monoclinic TaOCl2 (C2/m) by r2SCAN+rVV10 shifted to the HSE06 gap -> refractive index extrapolated to infinite wavelength 2.22, electronic dielectric constant 4.95, real refractive index (589 nm) 2.38, Δn(λ → ∞) 0.420, birefringence at a wavelength of 589 nm 0.573, direct absorption onset at α = 1 μm⁻¹ 2.12 eV